When Ba2YTaO6 (space group Fm-3m) is calculated with DFT-LDA, the volume of the conventional unit cell (40 atoms) is 580.4 Å³.

We ran r2SCAN+rVV10 on NbO(PO4) (space group P2_12_12_1, orthorhombic) and found that its volume of the conventional unit cell is 392.3 Å³ and its number of formula units Z is 4.

When orthorhombic Bi4Ti3O12 (space group Aea2, orthorhombic) is calculated with r²SCAN, the volume of the conventional unit cell (Z = 4) is 997.1 Å³.

When CaSc2CSn (space group P4/mmm, tetragonal) is calculated with GGA-PBEsol, the volume of the conventional unit cell is 99.04 Å³ and the number of atoms in the cell is 5.

When NaBaCrH6 (space group F-43m, cubic) is calculated with r²SCAN, the volume of the conventional unit cell is 475.2 Å³ and the number of formula units Z is 4.

When CaZnGe (space group P63/mmc) is calculated with r²SCAN, the volume of the conventional unit cell is 129.5 Å³ and the number of atoms in the cell is 6.

When ThRuTe (space group F-43m, cubic) is calculated with r²SCAN, the volume of the conventional unit cell (12 atoms) is 298.1 Å³.

When galena (PbS) (space group Fm-3m, cubic) is calculated with WC, the volume of the conventional unit cell is 205.0 Å³ and the number of atoms in the cell is 8.

We ran HISS on C15 Laves phase TaV2 and found that its volume of the conventional unit cell is 350.8 Å³ and its number of atoms in the cell is 24.

When LaScNpO6 (space group P-31c) is calculated with r2SCAN+U, the volume of the conventional unit cell is 270.0 Å³ and the number of atoms in the cell is 18.

When La3RuSbSiO2Cl (space group P4/nmm, tetragonal) is calculated with r2SCAN+rVV10, the volume of the conventional unit cell (Z = 2) is 376.9 Å³ and the volume per atom is 20.94 Å³.

When SnAs (space group P6_3/mmc, hexagonal) is calculated with M06-SX, the volume of the conventional unit cell is 94.24 Å³ and the number of formula units Z is 2.

When L12 YAl3 is calculated with GGA-PBE, the volume of the conventional unit cell is 77.31 Å³ and the number of atoms in the cell is 4.

We ran PBE+U on TaV2O6 (space group P42nm) and found that its volume of the conventional unit cell (18 atoms) is 199.6 Å³.

When Sn2Si4C5Ge (space group Cm) is calculated with PET-OMAD-S (machine-learned potential), the volume of the conventional unit cell is 323.7 Å³, the number of formula units Z is 2 and the volume per atom is 13.49 Å³.

We ran PBEsol+D3 on Cd2AsI (space group I-42d, tetragonal) and found that its volume of the conventional unit cell (Z = 4) is 499.9 Å³.

We ran PET-OMat-S (machine-learned potential) on Al2SbAs (space group P-4m2) and found that its volume of the conventional unit cell is 107.1 Å³ and its number of atoms in the cell is 4.

When MgIn2CuAl3Ge2 (space group Amm2, orthorhombic) is calculated with HSE12s, the volume of the conventional unit cell (18 atoms) is 339.4 Å³.

When SrCN2 (space group R-3m, rhombohedral) is calculated with DFT-LDA, the volume of the conventional unit cell (hexagonal axes) is 116.8 Å³ and the number of atoms in the cell is 12.

When rock-salt TaC (space group Fm-3m) is calculated with RPBE, the volume of the conventional unit cell is 90.80 Å³ and the number of atoms in the cell is 8.

When BaSb8 (space group P-1) is calculated with r²SCAN, the volume of the conventional unit cell (Z = 2) is 657.4 Å³.

We ran r²SCAN on GaPO4 (space group Cc, monoclinic) and found that its volume of the conventional unit cell is 363.4 Å³ and its number of formula units Z is 4.

When SrCaLaTaO6 (space group Cm, monoclinic) is calculated with GGA-PBEsol, the volume of the conventional unit cell is 289.7 Å³, the number of atoms in the cell is 20 and the volume per atom is 14.48 Å³.

When CaAgBi (space group P63/mmc) is calculated with r²SCAN, the volume of the conventional unit cell is 164.0 Å³ and the number of atoms in the cell is 6.

When ternary skutterudite Rh2Ge3S3 (space group R-3) is calculated with r²SCAN, the volume of the conventional unit cell (hexagonal axes, 96 atoms) is 1725 Å³.

We ran DFT-LDA on KBiO2 (space group P4mm) and found that its volume of the conventional unit cell (4 atoms) is 65.57 Å³.

We ran r²SCAN on Ca2CSb (space group I4/mmm, tetragonal) and found that its volume of the conventional unit cell is 416.6 Å³ and its number of formula units Z is 4.

We ran r2SCAN+rVV10 on CaYGa2As3 (space group P3m1, trigonal) and found that its volume of the conventional unit cell is 163.8 Å³ and its number of atoms in the cell is 7.

When Ti2FeCo9 (space group P4/mmm, tetragonal) is calculated with GGA-PBEsol, the volume of the conventional unit cell is 131.6 Å³ and the number of formula units Z is 1.

When AgAuCl4 (space group I4/mcm, tetragonal) is calculated with GGA-PBE, the volume of the conventional unit cell is 594.5 Å³ and the number of formula units Z is 4.

We ran HSE12s on Ca2Cu2Ga (space group C2/m, monoclinic) and found that its volume of the conventional unit cell is 216.2 Å³ and its number of atoms in the cell is 10.

When FrRbAg2Te2 (space group C2/m, monoclinic) is calculated with PET-MAD-S 1.6 (machine-learned potential), the volume of the conventional unit cell is 444.5 Å³ and the number of formula units Z is 2.